First-principles data

Sr₇Sn(BO₃)₆ in R3̄, #148, p-type carriers by HSE06 + SOC (remark: The holes are so heavy that they may hop rather than move in bands, which the calculation assumes) -> highest power factor over relaxation time (300 K) 4.9 ×10¹⁰ W/(m K² s), highest power factor over relaxation time (600 K) 6.1 ×10¹⁰ W/(m K² s), highest power factor over relaxation time (900 K) 6.0 ×10¹⁰ W/(m K² s)
SmMgTl in P6̄2m, #189, free carriers (electrons) by hybrid DFT (HSE06) -> highest power factor over relaxation time (300 K) 2.3 ×10¹⁰ W/(m K² s), highest power factor over relaxation time (600 K) 8.5 ×10¹⁰ W/(m K² s), highest power factor over relaxation time (900 K) 15 ×10¹⁰ W/(m K² s)
InAlSb2 in R3m, electrons by HSE06 + SOC -> highest power factor over relaxation time (300 K) 9.3 ×10¹⁰ W/(m K² s), highest power factor over relaxation time (600 K) 39 ×10¹⁰ W/(m K² s), highest power factor over relaxation time (900 K) 86 ×10¹⁰ W/(m K² s)
PrBi in Fm-3m, electrons by hybrid DFT (HSE06) -> highest power factor over relaxation time (300 K) 1.1 ×10¹⁰ W/(m K² s), highest power factor over relaxation time (600 K) 4.3 ×10¹⁰ W/(m K² s), highest power factor over relaxation time (900 K) 9.3 ×10¹⁰ W/(m K² s)
CaZrV₂O₈ in I4̄m2, #119, p-type carriers by r2SCAN + SOC -> highest power factor over relaxation time (300 K) 13 ×10¹⁰ W/(m K² s), highest power factor over relaxation time (600 K) 31 ×10¹⁰ W/(m K² s), highest power factor over relaxation time (900 K) 41 ×10¹⁰ W/(m K² s)
Cd2SeS in P-4m2, holes by r2SCAN + SOC -> highest power factor over relaxation time (with a coefficient of at least 100 microvolt per K, 300 K) 8.3 ×10¹⁰ W/(m K² s)
AgCuHgSiSe₄ in I4̄, #82, p-type carriers by HSE06 + SOC -> highest power factor over relaxation time (with a coefficient of at least 100 microvolt per K, 300 K) 13 ×10¹⁰ W/(m K² s)
rock-salt PbSe in Fm-3m, electrons by r2SCAN + SOC (remark: The undoped crystal's own electrons and holes change the coefficient by 10 μV/K or more up to 10¹⁸ per cm³ at 300 K, up to 10¹⁹ at 600 K and up to 10¹⁹ at 900 K, and the second set's often at heavier doping and lower temperature too. Those values hang on the gap, and on giving electrons and holes the same relaxation time. r2SCAN usually makes a gap too narrow. HSE06 gives these bands a gap of 0.14 eV) -> highest power factor over relaxation time (300 K) 5.9 ×10¹⁰ W/(m K² s), highest power factor over relaxation time (600 K) 23 ×10¹⁰ W/(m K² s), highest power factor over relaxation time (900 K) 51 ×10¹⁰ W/(m K² s)